DFT results

GGA-PBEsol run on Ti4N3 (R-3m) finished: unit cell volume (hexagonal axes) = 219.6 Å³, number of formula units Z = 3
r²SCAN run on SrTlIn3 (I4mm) finished: unit cell volume (Z = 2) = 299.7 Å³, volume per atom = 29.97 Å³